Simulation summary

Task: estimate the DFT (r2SCAN) result for Dy$_{3}$CuGeSe$_{7}$ (P6$_{3}$, no. 173).
Answer: effective mass of conduction electrons within the a–b plane 0.69 m_e and electron effective mass along c 0.33 m_e

Task: estimate the r2SCAN+U result for CuNiGaF$_{6}$ (P$\bar{3}$1c, no. 163).
Answer: effective mass of conduction electrons within the a–b plane 0.49 m_e and electron effective mass along c 0.53 m_e

Task: estimate the r2SCAN+rVV10 result for Na2AuBi (Cmcm).
Answer: electron effective mass along c 0.091 m_e, effective electron mass in the a direction 0.47 m_e and electron m* (∥ b) 0.81 m_e

Task: estimate the r2SCAN+rVV10 result for RbKMg$_{2}$As$_{2}$ (P4mm, no. 99).
Answer: effective mass of conduction electrons within the a–b plane 0.17 m_e and electron effective mass along c 0.19 m_e

Q: What does r2SCAN+rVV10 give for CsBiSeS (R3m, no. 160)?
A: The effective mass of conduction electrons within the a–b plane is 0.17 m_e and the electron effective mass along c is 1.4 m_e.

Q: What does DFT (r2SCAN) give for Rb2PtH4 (P42/mnm)?
A: The effective mass of conduction electrons within the a–b plane is 0.88 m_e and the electron effective mass along c is 1.2 m_e.

Q: What does r2SCAN+rVV10 give for Sr$_{4}$P$_{2}$O (P2$_{1}$/m, no. 11)?
A: The effective electron mass at 2° to the a* axis is 0.21 m_e, the electron m* (∥ b) is 0.22 m_e and the conduction-band effective mass at 2° from the c axis is 0.59 m_e.

Task: estimate the r2SCAN+rVV10 result for C10H10Cl3MnN2O (P-1).
Answer: electron effective mass along a direction 13° from [011] 4.2 m_e and electron effective mass along a direction 14° from [01$\bar{1}$] 5.0 m_e

Task: estimate the r2SCAN+rVV10 result for Ca4AsBr5 (C2/m).
Answer: electron m* (∥ b) 0.33 m_e, electron effective mass along c 0.42 m_e and m$_{e}$* (⊥ bc) 5.2 m_e

Q: What does DFT (r2SCAN) give for Na$_{3}$Li$_{3}$HgCl$_{8}$ (R$\bar{3}$m, no. 166)?
A: The effective mass of conduction electrons within the a–b plane is 0.55 m_e and the electron effective mass along c is 0.74 m_e.

Q: What does r2SCAN+U give for ZnV$_{2}$O$_{4}$ (Cm, no. 8)?
A: The effective electron mass in the a direction is 12 m_e and the electron m* (∥ b) is 17 m_e.

Q: What does r2SCAN+rVV10 give for CsK$_{2}$InCl$_{4}$ (P2/m, no. 10)?
A: The electron m* (∥ b) is 0.62 m_e, the electron effective mass along a direction 12° from [10$\bar{1}$] is 0.82 m_e and the electron effective mass along a direction 13° from [101] is 1.0 m_e.

Q: What does DFT (r2SCAN) give for KSnIO$_{6}$ (P312, no. 149)?
A: The effective mass of conduction electrons within the a–b plane is 0.51 m_e and the electron effective mass along c is 0.97 m_e.

Task: estimate the r2SCAN+rVV10 result for Cs4Bi2CdCl12 (R-3m).
Answer: effective mass of conduction electrons within the a–b plane 0.64 m_e and electron effective mass along c 0.56 m_e

Q: What does DFT (r2SCAN) give for Ag$_{2}$SiSe$_{3}$ (P2$_{1}$/c, no. 14)?
A: The electron effective mass along a direction 25° from [101] is 0.17 m_e and the electron effective mass perpendicular to that direction is 0.20 m_e.

Q: What does r2SCAN+rVV10 give for Cs$_{3}$Y$_{3}$NpSe$_{8}$ (R$\bar{3}$m, no. 166)?
A: The effective mass of conduction electrons within the a–b plane is 2.5 m_e.

Q: What does r2SCAN+rVV10 give for RbSiH (P21/m)?
A: The electron m* (∥ b) is 0.12 m_e, the electron effective mass at 9° from the normal to the ab plane is 0.71 m_e and the electron m* at 9° relative to the a axis is 2.0 m_e.

Q: What does DFT (r2SCAN) give for GaSiO$_{3}$ (P$\bar{3}$1m, no. 162)?
A: The effective mass of conduction electrons within the a–b plane is 0.50 m_e and the electron effective mass along c is 0.33 m_e.

Q: What does r2SCAN+rVV10 give for Sr$_{4}$SnI$_{4}$ (C2/m, no. 12)?
A: The electron m* (∥ b) is 0.26 m_e, the electron effective mass along a direction 4° from [10$\bar{1}$] is 0.41 m_e and the electron effective mass at 21° from the normal to the ab plane is 1.1 m_e.

Q: What does r2SCAN+U give for MnZrO$_{3}$ (R3c, no. 161)?
A: The effective mass of conduction electrons within the a–b plane is 3.3 m_e and the electron effective mass along c is 5.0 m_e.

Task: estimate the r2SCAN+rVV10 result for AgPbUS$_{4}$ (Imma, no. 74).
Answer: electron m* (∥ b) 6.4 m_e, electron effective mass along c 9.0 m_e and effective electron mass in the a direction 14 m_e

Q: What does DFT (r2SCAN) give for NaAl(CN$_{2}$)$_{2}$ (Pbcn, no. 60)?
A: The effective electron mass in the a direction is 0.36 m_e, the electron m* (∥ b) is 0.71 m_e and the electron effective mass along c is 5.5 m_e.

Q: What does DFT (r2SCAN) give for LiRuF4 (P21/c)?
A: The electron m* (∥ b) is 14 m_e, the conduction-band effective mass at 8° from the c axis is 20 m_e and the effective electron mass at 8° to the a* axis is 32 m_e.

Q: What does DFT (r2SCAN) give for CaLa$_{2}$H$_{8}$ (Immm, no. 71)?
A: The electron effective mass along c is 0.65 m_e, the effective electron mass in the a direction is 0.83 m_e and the electron m* (∥ b) is 1.4 m_e.

Task: estimate the DFT (r2SCAN) result for RbBa(CO3)F (P-6m2).
Answer: effective mass of conduction electrons within the a–b plane 0.61 m_e and electron effective mass along c 0.56 m_e

Q: What does r2SCAN+rVV10 give for Cs2Cu2ZrS4 (C222)?
A: The effective electron mass in the a direction is 0.44 m_e, the electron effective mass along c is 0.58 m_e and the electron m* (∥ b) is 1.2 m_e.

Task: estimate the DFT (r2SCAN) result for CsEu(SO$_{4}$)$_{2}$ (P$\bar{3}$, no. 147).
Answer: effective mass of conduction electrons within the a–b plane 8.7 m_e

Task: estimate the r2SCAN+U result for Rb3Li2UBr9 (P-3m1).
Answer: effective mass of conduction electrons within the a–b plane 5.8 m_e and electron effective mass along c 17 m_e

Q: What does DFT (r2SCAN) give for BaSi(PO4)2 (R-3m)?
A: The effective mass of conduction electrons within the a–b plane is 0.78 m_e and the electron effective mass along c is 0.57 m_e.

Task: estimate the r2SCAN+rVV10 result for Sb$_{2}$TeBr (R$\bar{3}$m, no. 166).
Answer: effective mass of conduction electrons within the a–b plane 0.16 m_e and electron effective mass along c 0.15 m_e

Q: What does DFT (r2SCAN) give for Li$_{2}$GeO$_{3}$ (C2/m, no. 12)?
A: The electron effective mass at 7° from the normal to the ab plane is 0.63 m_e and the electron effective mass perpendicular to that direction is 0.49 m_e.

Task: estimate the r2SCAN+U result for Na3NiCo3O8 (R-3m).
Answer: effective mass of conduction electrons within the a–b plane 1.2 m_e and electron effective mass along c 2.3 m_e